perovskite-type YRh₃B [Pm-3m, cubic] / r2SCAN (remark: the magnetic order is undecided) / highest magnetic moment on any atom 0.21 μ_B / Js 0.09 T / magnitude of the spin polarization at the Fermi level 3 % / lowest energy among non-FM spin configurations, referenced to FM 2 meV per magnetic atom